{"formula": "Al3CaGeS5", "sg": "P-3m1", "xc": "r2SCAN", "total magnetic moment [μB/formula unit]": 0.00}
{"formula": "Na6AuF12", "sg": "P-1", "xc": "r2SCAN", "total spin moment [μB per formula unit]": 1.00}
{"formula": "HgIn4Sb4Te", "sg": "R3m", "xc": "r2SCAN", "total magnetic moment [μB per formula unit]": 0.00}
{"formula": "CsFeO2", "sg": "R-3c", "xc": "r2SCAN+U", "total magnetic moment [μB per formula unit]": 0.00}
{"formula": "CsMn4O8", "sg": "C2/m", "xc": "r2SCAN+U", "remark": "the magnetic order is undecided", "magnetic moment [μB per formula unit]": 5.00}
{"formula": "C4Ta3Ti", "sg": "Pm-3m", "xc": "r2SCAN", "net moment [μB/formula unit]": 0.00}
{"formula": "BaZnAl", "sg": "Pmma", "xc": "r2SCAN+rVV10", "total magnetic moment [μB per formula unit]": 0.00}
{"formula": "Mn2O5Sr2", "sg": "Pbam", "xc": "PBEsol", "remark": "not the ground state", "magnetic moment [μB per formula unit]": 8.00}
{"formula": "Al5Lu3Rh", "sg": "P-62m", "xc": "r2SCAN", "net magnetic moment [μB/formula unit]": 0.00}
{"formula": "Ti6Nb2CN7", "sg": "R-3m", "xc": "r2SCAN", "total magnetic moment per formula unit [μB]": 0.00}
{"formula": "AgBa7Ga5Se15", "sg": "P31c", "xc": "r2SCAN+rVV10", "magnetic moment per formula unit [μB]": 0.00}
{"formula": "AsCsPb", "sg": "R3m", "xc": "r2SCAN+rVV10", "magnetic moment [μB per formula unit]": 0.00}
{"formula": "Fe13Ir3", "sg": "P4/mmm", "xc": "r2SCAN", "total magnetic moment [μB/formula unit]": 38.72}
{"formula": "Lu2UO6", "sg": "P2/c", "xc": "r2SCAN", "net moment [μB/formula unit]": 0.00}
{"formula": "Ru2SnZn", "sg": "Fm-3m", "xc": "r2SCAN+rVV10", "remark": "the magnetic order is undecided", "total magnetic moment [μB/formula unit]": 0.43}
{"formula": "La3Nb2Ge2", "sg": "Cmmm", "xc": "r2SCAN", "remark": "the magnetic order is undecided", "total magnetic moment [μB per formula unit]": 0.00}
{"formula": "F4KNaO2W", "sg": "P4/nmm", "xc": "r2SCAN", "total spin moment per formula unit [μB]": 0.00}
{"formula": "O12TeY6", "sg": "R-3", "xc": "r2SCAN", "net moment [μB/formula unit]": 0.00}
{"formula": "Ti5WIn2", "sg": "I4/mmm", "xc": "r2SCAN", "total magnetic moment [μB/formula unit]": 0.00}
{"formula": "Cu4S5Sn", "sg": "I-4", "xc": "PBEsol", "magnetic moment [μB/formula unit]": 0.00}
{"formula": "half-Heusler BiErPd", "xc": "PBEsol", "remark": "other calculations of this phase find no net moment", "net moment [μB/formula unit]": 2.68}
{"formula": "NiPt", "sg": "C2/m", "xc": "WC", "magnetic moment [μB per formula unit]": 1.10}
{"formula": "AgNd5Te4", "sg": "Immm", "xc": "r2SCAN+rVV10", "remark": "4f moments left out", "total spin moment [μB/formula unit]": 0.00}
{"formula": "CoNi14Ta", "sg": "Amm2", "xc": "r2SCAN", "magnetic moment [μB/formula unit]": 9.49}